Crystal, Space group, Theory, Result
CoZrSc4, "C2/m, monoclinic", r2SCAN, average Co spin magnetic moment within the atomic sphere 1.23 μ_B
VRb2Se3, "C2/m, monoclinic", r2SCAN, average V spin magnetic moment within the atomic sphere 0.49 μ_B
Sc2C, "P-31m, trigonal", r2SCAN, average Sc spin magnetic moment within the atomic sphere 0.03 μ_B